Calculated properties

LiCaAlH6 (P-31c) was studied in r2SCAN shifted to the HSE06 gap, where its long-wavelength limit of the optical refractive index n∞ equals 1.85, its electronic part of the relative permittivity (εel) equals 3.41, its refractive index at 589 nm equals 1.90, its double refraction at long wavelengths equals 0.015, its birefringence at a wavelength of 589 nm equals 0.019 and its constringence equals 23.
trigonal InSiO3 (P-31m) (at 300 kelvin) was studied in DFT (r2SCAN), where its lattice heat conductivity equals 26 W/(m K), its κ_lat without phonon-isotope scattering equals 26 W/(m K), its κph with boundary scattering for 100 nm grains equals 8.7 W/(m K), its lattice heat diffusivity equals 12 mm²/s, its volumetric heat capacity at constant volume equals 2.06 MJ/(m³ K) and its heat-capacity-weighted anharmonic linewidth (% of frequency) equals 0.89.
Within DFT (r2SCAN), orthorhombic V2FeNi5 (Pbam) is found to have a ΔHf of -0.15 eV atom⁻¹.
HfZrO4 (P-4m2) was studied in DFT (r2SCAN) (remark: signs depend on the cell's orientation), where its ionic contribution to the Pockels coefficient r51 equals -0.64 pm/V and its ionic contribution to the Pockels coefficient r13 equals -0.47 pm/V.